Computed values

r²SCAN run on K₂Pt(CN)₄Cl₂ in No. 14 finished: electron DOS mass m_de = 2.8 m₀, effective DOS N_c (T = 300 K) = 1.2e+20 per cm³, energy difference between the first and second conduction bands = 0.09 eV, m_h* = 3.8 m₀, valence band DOS mass = 6.0 m₀, N_v at 300 K = 3.7e+20 per cm³
r²SCAN+rVV10 run on Rb₂SrBr₄ in No. 55 finished: distance between the nearest strontium and bromine atoms = 2.99 angstrom, distance between the nearest rubidium and bromine atoms = 3.37 angstrom
PBEsol run on YAlCO in No. 166 finished: elastic stiffness constant C33 = 274.1 GPa, elastic stiffness constant C44 = 112.3 GPa, Hill-averaged Poisson ratio = 0.227, polycrystalline P-wave velocity = 8.236 km s⁻¹, polycrystalline shear wave velocity = 4.897 km s⁻¹, Debye temperature (elastic) = 683.4 K
PBEsol run on Ta4CuPtAl4 in Amm2 finished: formation energy from the elements = -0.33 eV atom⁻¹
r²SCAN+rVV10 run on C₁₀H₄₀Mn₂N₁₀S₆Sn₂ in No. 2 finished: cell volume per atom = 10.4 Å^3/atom
r²SCAN + spin-orbit coupling run on Co₂Al₃ in No. 139 finished: local orbital moment on Co for spin quantisation along the c axis = 0.026 μB
HSE06 run on monoclinic Na₃ScF₆ finished: computed E_g (direct) = 9.37 eV
r²SCAN+rVV10 run on AmAtF in No. 129 finished: average partial charge on americium by Bader partitioning = 1.52 e, average partial charge on astatine by Bader partitioning = -0.67 e, average partial charge on fluorine by Bader partitioning = -0.85 e